Compound	Space group	System	Method	r²SCAN adsorption energy E_ads of molecularly adsorbed H2S [eV]
YPd2Ga	Pnma	(101) surface	DFT (r2SCAN)	-0.88